crystal & symmetry & theory & result \\
\hline
Li$_2$HfWO$_6$ & R3 & vdW-DF-cx & conventional cell volume (hexagonal axes) 323.2 Å³; number of formula units Z 3 \\
TiSn$_3$S$_8$ & R$\bar{3}$m & GGA-PBE & conventional cell volume (hexagonal axes, 36 atoms) 848.3 Å³ \\
Rb$_5$TlC$_2$O$_6$F$_2$ & Pm & r2SCAN meta-GGA & conventional cell volume (16 atoms) 297.4 Å³ \\
PbZrSi$_2$O$_8$ & P2/c & r2SCAN+rVV10 & conventional cell volume (Z = 2) 307.0 Å³; volume per atom 12.79 Å³ \\
InGa$_2$NSb$_2$ & Cm & r2SCAN meta-GGA & conventional cell volume 280.7 Å³; number of atoms in the cell 12 \\
KIr$_4$Al$_3$Sn & P4/nmm & r2SCAN+rVV10 & conventional cell volume (18 atoms) 316.6 Å³; volume per atom 17.59 Å³ \\
MgZn4Al2 & I4/mmm & r2SCAN meta-GGA & conventional cell volume 224.1 Å³; number of atoms in the cell 14 \\
BiCdO$_2$Br & C2/m & r2SCAN meta-GGA & conventional cell volume 403.6 Å³; number of formula units Z 4 \\
CsCoPO$_4$ & P2$_1$ & PBE+U & conventional cell volume (28 atoms) 487.8 Å³; volume per atom 17.42 Å³ \\
Ga$_2$AlP$_3$ & P3m1 & GGA-PBE & conventional cell volume 125.2 Å³; number of formula units Z 1 \\
Ho$_2$Co$_3$Ga$_9$ & Cmcm & GGA-PBE & conventional cell volume (Z = 4) 883.7 Å³ \\
Sc$_2$Mn$_3$Al & C2 & r2SCAN meta-GGA & conventional cell volume 211.8 Å³; number of formula units Z 2 \\
CdSbTe$_2$Cl & C2/m & MACE-MPA-0 (machine-learned potential) & conventional cell volume 682.8 Å³; number of atoms in the cell 20 \\
ScNbO$_4$ & I4$_1$/amd & HSE06 hybrid DFT & conventional cell volume 312.0 Å³; number of formula units Z 4; volume per atom 13.00 Å³ \\
CrVO4-type TiSiO$_4$ & - & r2SCAN meta-GGA & conventional cell volume (Z = 4) 261.6 Å³ \\
stishovite (SiO$_2$) & P4$_2$/mnm & r2SCAN meta-GGA & conventional cell volume (Z = 2) 46.74 Å³ \\
TaNb$_2$C$_3$ & P$\bar{6}$2c & GGA-PBEsol & conventional cell volume 142.9 Å³; number of formula units Z 2 \\
wurtzite MgTe & - & GGA-PBEsol & conventional cell volume (4 atoms) 133.6 Å³ \\
TaReP & Pnma & GGA-PBEsol & conventional cell volume (Z = 4) 172.2 Å³ \\
Sc2Mo4Al3B6 & R-3m & GGA-PBE & conventional cell volume (hexagonal axes) 559.8 Å³; number of atoms in the cell 45; volume per atom 12.44 Å³ \\
Ni$_9$GaGe$_2$ & P4/mmm & SevenNet-l3i5 (machine-learned potential) & conventional cell volume (12 atoms) 136.4 Å³; volume per atom 11.37 Å³ \\
SrPuIrO$_6$ & P$\bar{3}$1c & r2SCAN meta-GGA & conventional cell volume (18 atoms) 272.9 Å³; volume per atom 15.16 Å³ \\
Sc$_4$AuAg$_2$Cd & R$\bar{3}$m & r2SCAN meta-GGA & conventional cell volume (hexagonal axes, 24 atoms) 485.3 Å³ \\
Cu$_2$Bi$_2$TiO$_4$SeS & Cmcm & GGA-PBEsol & conventional cell volume 634.5 Å³; number of formula units Z 4; volume per atom 14.42 Å³ \\
NiCoFeO$_4$ & Imma & r2SCAN+U & conventional cell volume 275.5 Å³; number of formula units Z 4 \\
Pa$_2$CrSi$_2$ & Immm & r2SCAN meta-GGA & conventional cell volume (Z = 2) 193.1 Å³ \\
InBr2 & Pnna & r2SCAN meta-GGA & conventional cell volume (Z = 8) 873.6 Å³; volume per atom 36.40 Å³ \\
WNi$_4$Pt$_3$ & C2/m & r2SCAN meta-GGA & conventional cell volume 207.0 Å³; number of atoms in the cell 16 \\
RbKAg$_2$Te$_2$ & P$\bar{3}$m1 & GGA-PBEsol & conventional cell volume 192.8 Å³; number of formula units Z 1 \\
Ca$_2$AuPd & P4/mmm & GGA-PBEsol & conventional cell volume 87.57 Å³; number of formula units Z 1; volume per atom 21.89 Å³ \\
AuGa$_5$ & P$\bar{6}$2m & r2SCAN meta-GGA & conventional cell volume (6 atoms) 107.6 Å³; volume per atom 17.94 Å³ \\
K3Ag3As2 & R-3m & r2SCAN+rVV10 & conventional cell volume (hexagonal axes, Z = 3) 644.6 Å³ \\